First-principles data

AMSET without the carriers' screening of phonons (r2SCAN's bands fitted to HSE06's, with spin-orbit coupling) gives silicon telluride (P1, #1) (temperature: 900, bands: hse06, carriers: electrons, doping: 19) an n-type Seebeck coefficient S (10¹⁹ cm⁻³, 900 K, AMSET) of -532 μV K⁻¹, an AMSET-calculated power factor (PF) at 900 K, maximised over electron concentration of 3.3 μW/(cm K²), a maximum n-type power factor along the best axis at 900 K (AMSET) of 4.7 μW/(cm K²), a best-to-worst-axis S²σ ratio at 900 K from AMSET, at the electron concentration that maximizes the best-axis S²σ of 2.3 and a ZT at optimal n-type doping (T = 900 K, assumed κ_L) of 0.27.